Calculated properties

crystal	space group	method	result	experiment
NH4Ni(HCO2)Cl2	#15	r2SCAN+U+rVV10 shifted to the HSE06 gap	long-wavelength refractive index 1.69; ε∞ 2.86; RI at 589 nm 1.72; long-wavelength Δn 0.136; birefringence value (Δn) at λ = 589 nm 0.145; constringence 42	-
Bi2Sr6AsN	#14	r2SCAN shifted to the HSE06 gap + spin-orbit coupling	long-wavelength refractive index 3.06; ε∞ 9.36; RI at 589 nm 3.69; long-wavelength Δn 0.069; birefringence value (Δn) at λ = 589 nm 0.095; lowest photon energy with direct absorption coefficient α_dir ≥ 1 μm⁻¹ 0.79 eV	-
Rh2Te2BrCl	Cm	r2SCAN+rVV10 shifted to the HSE06 gap	long-wavelength refractive index 3.22; ε∞ 10.3; RI at 589 nm 4.27; long-wavelength Δn 0.489; birefringence value (Δn) at λ = 589 nm 1.267; lowest photon energy with direct absorption coefficient α_dir ≥ 1 μm⁻¹ 1.71 eV	-
FeZnF4	#65	r2SCAN+U shifted to the HSE06 gap	long-wavelength refractive index 1.54; ε∞ 2.36; RI at 589 nm 1.55; long-wavelength Δn 0.024; birefringence value (Δn) at λ = 589 nm 0.025; constringence 63	-
PtSrSeO6	#149	r2SCAN shifted to the HSE06 gap	long-wavelength refractive index 2.06; ε∞ 4.25; RI at 589 nm 2.12; long-wavelength Δn 0.205; birefringence value (Δn) at λ = 589 nm 0.238; constringence 24	-
KCmS2	#166	r2SCAN+rVV10 shifted to the HSE06 gap	long-wavelength refractive index 2.24; ε∞ 5.00; RI at 589 nm 2.36; long-wavelength Δn 0.155; birefringence value (Δn) at λ = 589 nm 0.210; constringence 12	-
Sc(ClO4)2(OH)·H2O	#14	r2SCAN+rVV10 shifted to the HSE06 gap	long-wavelength refractive index 1.62; ε∞ 2.63; RI at 589 nm 1.64; long-wavelength Δn 0.007; birefringence value (Δn) at λ = 589 nm 0.008; constringence 63	-
C12H25NO13	#1	r2SCAN+rVV10 shifted to the HSE06 gap	long-wavelength refractive index 1.58; ε∞ 2.49; RI at 589 nm 1.59; long-wavelength Δn 0.042; birefringence value (Δn) at λ = 589 nm 0.044; constringence 74	-
CoTlKCl4	#11	r2SCAN+U+rVV10 shifted to the HSE06 gap	long-wavelength refractive index 1.79; ε∞ 3.22; RI at 589 nm 1.83; long-wavelength Δn 0.036; birefringence value (Δn) at λ = 589 nm 0.038; constringence 30	-
Pu2CeRb3Te6	#12	r2SCAN+rVV10 shifted to the HSE06 gap	long-wavelength refractive index 2.27; ε∞ 5.17; RI at 589 nm 2.42; long-wavelength Δn 0.178; birefringence value (Δn) at λ = 589 nm 0.260; lowest photon energy with direct absorption coefficient α_dir ≥ 1 μm⁻¹ 2.79 eV	-
RuTl3Br7	#1	r2SCAN+rVV10 shifted to the HSE06 gap	long-wavelength refractive index 2.54; ε∞ 6.43; RI at 589 nm 2.50; long-wavelength Δn 0.412; birefringence value (Δn) at λ = 589 nm 0.213; lowest photon energy with direct absorption coefficient α_dir ≥ 1 μm⁻¹ 1.44 eV	-
Zr2MnTl2S6	#12	r2SCAN+rVV10 shifted to the HSE06 gap	long-wavelength refractive index 2.82; ε∞ 7.95; RI at 589 nm 3.44; long-wavelength Δn 0.046; birefringence value (Δn) at λ = 589 nm 0.240; lowest photon energy with direct absorption coefficient α_dir ≥ 1 μm⁻¹ 1.98 eV	-
Dy3CuGeSe7	P63	r2SCAN shifted to the HSE06 gap	long-wavelength refractive index 2.82; ε∞ 7.98; RI at 589 nm 3.12; long-wavelength Δn 0.036; birefringence value (Δn) at λ = 589 nm 0.088; lowest photon energy with direct absorption coefficient α_dir ≥ 1 μm⁻¹ 2.35 eV	-
MnAgF6	#2	r2SCAN+U shifted to the HSE06 gap	long-wavelength refractive index 1.81; ε∞ 3.28; RI at 589 nm 1.89; long-wavelength Δn 0.145; birefringence value (Δn) at λ = 589 nm 0.168; lowest photon energy with direct absorption coefficient α_dir ≥ 1 μm⁻¹ 2.46 eV	-
SmLaNI2Br	#12	r2SCAN+rVV10 shifted to the HSE06 gap	long-wavelength refractive index 2.22; ε∞ 4.94; RI at 589 nm 2.33; long-wavelength Δn 0.078; birefringence value (Δn) at λ = 589 nm 0.098; lowest photon energy with direct absorption coefficient α_dir ≥ 1 μm⁻¹ 2.77 eV	-
AcPbO2I	#11	r2SCAN+rVV10 shifted to the HSE06 gap	long-wavelength refractive index 2.09; ε∞ 4.38; RI at 589 nm 2.16; long-wavelength Δn 0.031; birefringence value (Δn) at λ = 589 nm 0.035; constringence 23	-
PbCs6Br8	#148	r2SCAN shifted to the HSE06 gap + spin-orbit coupling	long-wavelength refractive index 1.76; ε∞ 3.11; RI at 589 nm 1.81; long-wavelength Δn 0.007; birefringence value (Δn) at λ = 589 nm 0.008; constringence 21	-
rock-salt NaCl	Fm-3m	r2SCAN shifted to the HSE06 gap	long-wavelength refractive index 1.58; ε∞ 2.51; RI at 589 nm 1.60; constringence 49; lowest photon energy with direct absorption coefficient α_dir ≥ 1 μm⁻¹ 6.56 eV; calculated absorption threshold measured from the band-gap energy 0.01 eV	refractive index 1.5443 (halite, at 589 nm, 291 K), electronic permittivity 2.25 (NaCl structure, square of refractive index)
In2WO6	P212121	r2SCAN shifted to the HSE06 gap	long-wavelength refractive index 2.17; ε∞ 4.71; RI at 589 nm 2.25; long-wavelength Δn 0.039; birefringence value (Δn) at λ = 589 nm 0.038; constringence 21	-
AgLaBaTe2Se	#63	r2SCAN+rVV10 shifted to the HSE06 gap	long-wavelength refractive index 2.72; ε∞ 7.41; RI at 589 nm 3.09; long-wavelength Δn 0.048; birefringence value (Δn) at λ = 589 nm 0.126; lowest photon energy with direct absorption coefficient α_dir ≥ 1 μm⁻¹ 2.20 eV	-
TeF6	Pnma	r2SCAN+rVV10 shifted to the HSE06 gap	long-wavelength refractive index 1.46; ε∞ 2.12; RI at 589 nm 1.46; long-wavelength Δn 0.000; birefringence value (Δn) at λ = 589 nm 0.000; constringence 82	-
Tl2KSbBr6	#146	r2SCAN+rVV10 shifted to the HSE06 gap	long-wavelength refractive index 2.09; ε∞ 4.37; RI at 589 nm 2.20; long-wavelength Δn 0.039; birefringence value (Δn) at λ = 589 nm 0.041; constringence 12	-
TbPmS3	#62	r2SCAN shifted to the HSE06 gap	long-wavelength refractive index 2.64; ε∞ 6.98; RI at 589 nm 2.86; long-wavelength Δn 0.037; birefringence value (Δn) at λ = 589 nm 0.034; lowest photon energy with direct absorption coefficient α_dir ≥ 1 μm⁻¹ 2.03 eV	-
Co2NiRb2S4	#69	r2SCAN shifted to the HSE06 gap	long-wavelength refractive index 2.41; ε∞ 5.79; RI at 589 nm 2.67; long-wavelength Δn 0.292; birefringence value (Δn) at λ = 589 nm 0.477; lowest photon energy with direct absorption coefficient α_dir ≥ 1 μm⁻¹ 2.60 eV	-
PtNa2C2	#164	r2SCAN shifted to the HSE06 gap	long-wavelength refractive index 2.93; ε∞ 8.58; RI at 589 nm 2.55; long-wavelength Δn 1.917; birefringence value (Δn) at λ = 589 nm 0.648; lowest photon energy with direct absorption coefficient α_dir ≥ 1 μm⁻¹ 1.22 eV	-
C7H8N2O3S	#2	r2SCAN+rVV10 shifted to the HSE06 gap	long-wavelength refractive index 1.85; ε∞ 3.42; RI at 589 nm 1.93; long-wavelength Δn 0.561; birefringence value (Δn) at λ = 589 nm 0.684; constringence 13	-
Rb2NaAmF6	I4/m	r2SCAN shifted to the HSE06 gap	long-wavelength refractive index 1.45; ε∞ 2.10; RI at 589 nm 1.46; long-wavelength Δn 0.004; birefringence value (Δn) at λ = 589 nm 0.004; constringence 91	-
Bi2P4O13	#15	r2SCAN shifted to the HSE06 gap + spin-orbit coupling	long-wavelength refractive index 1.77; ε∞ 3.12; RI at 589 nm 1.80; long-wavelength Δn 0.055; birefringence value (Δn) at λ = 589 nm 0.061; constringence 38	-
RbKZnPb	Amm2	r2SCAN shifted to the HSE06 gap + spin-orbit coupling	long-wavelength refractive index 3.45; ε∞ 11.9; RI at 589 nm 3.67; long-wavelength Δn 0.810; birefringence value (Δn) at λ = 589 nm 1.921; lowest photon energy with direct absorption coefficient α_dir ≥ 1 μm⁻¹ 0.81 eV	-
NbGa3Sr3Si2O14	#150	r2SCAN shifted to the HSE06 gap	long-wavelength refractive index 1.79; ε∞ 3.20; RI at 589 nm 1.81; long-wavelength Δn 0.046; birefringence value (Δn) at λ = 589 nm 0.052; constringence 43	-
C16H10AuN6NaS6	P21/c	r2SCAN+rVV10 shifted to the HSE06 gap	long-wavelength refractive index 2.13; ε∞ 4.55; RI at 589 nm 2.70; long-wavelength Δn 0.946; birefringence value (Δn) at λ = 589 nm 1.991; lowest photon energy with direct absorption coefficient α_dir ≥ 1 μm⁻¹ 2.21 eV	-
PdSrBaF6	#41	r2SCAN shifted to the HSE06 gap	long-wavelength refractive index 1.55; ε∞ 2.41; RI at 589 nm 1.57; long-wavelength Δn 0.032; birefringence value (Δn) at λ = 589 nm 0.035; constringence 62	-